DFT results

[r2SCAN] BaO in P6₃/mmc: ab-plane hole mass = 4.0 m0, mh* along c = 4.4 m0
[r²SCAN+U] CsMo₄O₂₈P₇ in P1̄: hole effective mass at 10° from the c axis = 13 m0, hole effective mass at 14° from the b axis = 28 m0
[r²SCAN+rVV10] Cs2LiScCl6 in R-3m: ab-plane hole mass = 2.7 m0, mh* along c = 6.1 m0
[r2SCAN] U₃RhRb₂O₁₂ in R3̄m: ab-plane hole mass = 3.0 m0, mh* along c = 13 m0
[r2SCAN] AlTlO₂ in R32: ab-plane hole mass = 1.5 m0, mh* along c = 1.0 m0
[r2SCAN] RhPbTlF₆ in P3̄1c: ab-plane hole mass = 14 m0, mh* along c = 8.4 m0
[r2SCAN] PaF₄ in P4̄2₁c: ab-plane hole mass = 6.3 m0, mh* along c = 3.4 m0
[r2SCAN] CuLi₂Br₄ in C2/m: mh* at 3° from [101̄] = 2.0 m0, b-axis hole effective mass = 2.6 m0, effective mass of holes at 28° to the ab-plane normal = 5.0 m0